Formula, Space group, System, Method, Remark, Result
CaMgZn2Al2, P-3m1, -, DFT-PBEsol, -, density of states within about 0.2 eV of the Fermi level 0.382 states/eV per atom
Ti2NAs, P63/mmc, on the lattice of Ti2NP, hybrid DFT (HSE06), -, density of states within about 0.2 eV of the Fermi level 0.253 states/eV per atom
NiRhSi4, #166, -, hybrid DFT (HSE06), -, density of states within about 0.2 eV of the Fermi level 0.151 states/eV per atom; shear modulus (Hill average) 49.65 GPa; Young's modulus (Hill average) 136.1 GPa; elastic constant C11 245.0 GPa; elastic constant C12 138.0 GPa; elastic constant C13 131.9 GPa
ZnPbSe2, #166, at 1.5 GPa, optB88-vdW, -, density of states within about 0.2 eV of the Fermi level 0.052 states/eV per atom
LaPdGaSn, R3m, on the lattice of LaPdGaAl, HISS, -, density of states within about 0.2 eV of the Fermi level 0.360 states/eV per atom; mean Fermi velocity 7.287 10⁵ m/s
RhSb, P63/mmc, -, DFT (LDA), -, density of states within about 0.2 eV of the Fermi level 0.477 states/eV per atom; mean Fermi velocity 7.241 10⁵ m/s
Sn2ZrTe6, #12, -, HSE06+D3(BJ), -, density of states within about 0.2 eV of the Fermi level 0.388 states/eV per atom
(10-10) Cu5Au surface, #189, 11.7 Å thin film, r2SCAN+SOC, -, density of states within about 0.2 eV of the Fermi level 0.277 states/eV per atom
(1 0 1) BiTi3 surface, #140, 11.8 Å thin film, DFT-PBEsol, -, density of states within about 0.2 eV of the Fermi level 1.239 states/eV per atom
LiRuSb2O6, R3, -, DFT-PBEsol, doubtful, density of states within about 0.2 eV of the Fermi level 0.493 states/eV per atom
Cu2AgAsTe4, #121, -, SG4, -, density of states within about 0.2 eV of the Fermi level 0.280 states/eV per atom
PbGe2C, P3m1, on the lattice of SnGe2C, rev-vdW-DF2, -, density of states within about 0.2 eV of the Fermi level 0.368 states/eV per atom
Ti2CuAl4, R3m, "(11-20) surface, 5.6 Å film", WC, -, density of states within about 0.2 eV of the Fermi level 0.870 states/eV per atom
SrFe2C2, I4/mmm, -, hybrid DFT (HSE06), -, density of states within about 0.2 eV of the Fermi level 0.174 states/eV per atom; shear modulus (Hill average) 89.33 GPa; Young's modulus (Hill average) 220.2 GPa; elastic constant C11 427.6 GPa; elastic constant C12 72.02 GPa; elastic constant C13 36.22 GPa
(0 1 0) TiV2O5 surface, #63, 9.6 Å thin film, DFT-PBEsol, -, density of states within about 0.2 eV of the Fermi level 0.635 states/eV per atom; spin polarisation near the Fermi level 99.14 %; largest spin moment on one atom 1.487 μB
Ga2SrGe2, #164, -, DFT (LDA), -, density of states within about 0.2 eV of the Fermi level 0.203 states/eV per atom
AlCo2Ti2, #71, -, DFT (r2SCAN), -, density of states within about 0.2 eV of the Fermi level 0.594 states/eV per atom
Ga2Pt4TaSc, #187, -, optB88-vdW, -, density of states within about 0.2 eV of the Fermi level 0.462 states/eV per atom
Mg4NiRh, Cmmm, "-3% biaxial strain in the (010) plane, other dimensions held", HISS, -, "density of states within about 0.2 eV of the Fermi level 0.206 states/eV per atom; energy relative to the unstrained cell 15.33 meV/atom; mean in-plane stress, positive in tension -5.332 GPa"
ZnSiN2, #187, -, r2SCAN+D3(BJ), -, density of states within about 0.2 eV of the Fermi level 0.256 states/eV per atom; mean Fermi velocity 5.214 10⁵ m/s
Pd2Co3Ge3, #156, -, AM05, -, density of states within about 0.2 eV of the Fermi level 0.807 states/eV per atom; spin polarisation near the Fermi level -12.68 %; largest spin moment on one atom 1.165 μB
AlVNb, #74, -, MS-PBEl, -, density of states within about 0.2 eV of the Fermi level 0.853 states/eV per atom
FeUAs2, #129, -, PBEsol+SOC, doubtful, "density of states within about 0.2 eV of the Fermi level 1.467 states/eV per atom; largest spin moment on one atom 0.085 μB; largest orbital moment on one atom, in size 0.119 μB"
PtZn2Al, Pmmn, -, SG4, -, density of states within about 0.2 eV of the Fermi level 0.272 states/eV per atom
(0 0 1) Ti2Zr2N3 surface, #12, 5.1 Å thin film, DFT-PBEsol, -, density of states within about 0.2 eV of the Fermi level 0.926 states/eV per atom
ScNiSn, F-43m, "(110) surface, 4.3 Å film", DFT-PBEsol, -, density of states within about 0.2 eV of the Fermi level 1.125 states/eV per atom
AlGa3N3P, #156, -, DFT (LDA), -, density of states within about 0.2 eV of the Fermi level 0.057 states/eV per atom
GaTa2Si, #194, -, DFT (r2SCAN), -, density of states within about 0.2 eV of the Fermi level 0.537 states/eV per atom
Ti4Mn, I4/m, -, hybrid DFT (HSE06), -, density of states within about 0.2 eV of the Fermi level 0.744 states/eV per atom; shear modulus (Hill average) 60.45 GPa; Young's modulus (Hill average) 158.4 GPa; elastic constant C11 229.6 GPa; elastic constant C12 108.3 GPa; elastic constant C13 68.93 GPa
Mo2WTaAs4, #38, in the unit cell of TaWMo2P4, optPBE-vdW, -, density of states within about 0.2 eV of the Fermi level 0.372 states/eV per atom
Au2LaSrP2, #164, -, r2SCAN+rVV10+SOC, -, density of states within about 0.2 eV of the Fermi level 0.333 states/eV per atom
Rh4CoNi5, C2/m, "(100) surface, 19.1 Å film", hybrid DFT (HSE06), "doubtful: the run may have ended in a false, metastable or unconverged electronic or spin state", density of states within about 0.2 eV of the Fermi level 0.319 states/eV per atom; spin polarisation near the Fermi level -27.06 %